BaAl4SeS6 in P1, far pair
functional: DFT-PBEsol
remark: doubtful: the reference from which the result counts may be unsound
energy change ΔE on forming the pair from isolated defects: -0.018 eV